{"compound": "InAlO₃", "space_group": "R3m", "method": "a learned potential, harmonic, on a structure that the potential relaxed and DFT didn't", "first phononic band gap edge ratio from a machine-learned interatomic potential (upper/lower, 1 when there is no gap)": 1, "zero-point vibrational energy (ZPVE) from a machine-learning interatomic potential [meV atom⁻¹]": 78.0, "vibrational contribution to the entropy at T = 298 K (ML potential) [J/(mol K)]": 74.5}
{"compound": "ScTcRuSb", "space_group": "P4/nmm", "system": "element: Sb", "method": "a learned potential, harmonic, on a structure that the potential relaxed and DFT didn't", "first phononic band gap edge ratio from a machine-learned interatomic potential (upper/lower, 1 when there is no gap)": 1.19, "zero-point vibrational energy (ZPVE) from a machine-learning interatomic potential [meV atom⁻¹]": 34.6, "vibrational contribution to the entropy at T = 298 K (ML potential) [J/(mol K)]": 120.0, "MLIP-predicted mean antimony phonon frequency [1/cm]": 156, "one-dimensional root-mean-square displacement of antimony at 298 K (MLIP) [Å]": 0.060}
{"compound": "KNa₂B₃O₆", "space_group": "Cc", "system": "element: Na", "method": "a learned potential, harmonic, on a structure that the potential relaxed and DFT didn't", "first phononic band gap edge ratio from a machine-learned interatomic potential (upper/lower, 1 when there is no gap)": 1.32, "zero-point vibrational energy (ZPVE) from a machine-learning interatomic potential [meV atom⁻¹]": 97.5, "vibrational contribution to the entropy at T = 298 K (ML potential) [J/(mol K)]": 232, "MLIP-predicted mean sodium phonon frequency [1/cm]": 159, "one-dimensional root-mean-square displacement of sodium at 298 K (MLIP) [Å]": 0.157}
{"compound": "LuAgTe₂", "space_group": "P4̄2₁m", "method": "a learned potential, harmonic, on a structure that the potential relaxed and DFT didn't", "first phononic band gap edge ratio from a machine-learned interatomic potential (upper/lower, 1 when there is no gap)": 1, "zero-point vibrational energy (ZPVE) from a machine-learning interatomic potential [meV atom⁻¹]": 17.9, "vibrational contribution to the entropy at T = 298 K (ML potential) [J/(mol K)]": 188.8}
{"compound": "KNbW₂Se₆", "space_group": "P6̄2m", "method": "PET-MAD, harmonic, on a structure that the potential relaxed and DFT didn't", "first phononic band gap edge ratio from a machine-learned interatomic potential (upper/lower, 1 when there is no gap)": 1.15, "zero-point vibrational energy (ZPVE) from a machine-learning interatomic potential [meV atom⁻¹]": 32.4, "vibrational contribution to the entropy at T = 298 K (ML potential) [J/(mol K)]": 331}
{"compound": "Y₂₂Al₂₃B₁₈", "space_group": "P3̄m1", "method": "a learned potential, harmonic, on a structure that the potential relaxed and DFT didn't", "first phononic band gap edge ratio from a machine-learned interatomic potential (upper/lower, 1 when there is no gap)": 1, "zero-point vibrational energy (ZPVE) from a machine-learning interatomic potential [meV atom⁻¹]": 53.8, "vibrational contribution to the entropy at T = 298 K (ML potential) [J/(mol K)]": 1462}
{"compound": "HfZrN", "space_group": "Cmmm", "method": "a learned potential, harmonic, on a structure that the potential relaxed and DFT didn't", "first phononic band gap edge ratio from a machine-learned interatomic potential (upper/lower, 1 when there is no gap)": 1.73, "zero-point vibrational energy (ZPVE) from a machine-learning interatomic potential [meV atom⁻¹]": 52.0, "vibrational contribution to the entropy at T = 298 K (ML potential) [J/(mol K)]": 74.7}
{"compound": "Ta3Ru4SnAs2", "space_group": "P3m1", "system": "element: Sn", "method": "a learned potential, harmonic, on a structure that the potential relaxed and DFT didn't", "first phononic band gap edge ratio from a machine-learned interatomic potential (upper/lower, 1 when there is no gap)": 1.03, "zero-point vibrational energy (ZPVE) from a machine-learning interatomic potential [meV atom⁻¹]": 30.0, "vibrational contribution to the entropy at T = 298 K (ML potential) [J/(mol K)]": 336, "MLIP-predicted mean tin phonon frequency [1/cm]": 174, "one-dimensional root-mean-square displacement of tin at 298 K (MLIP) [Å]": 0.066}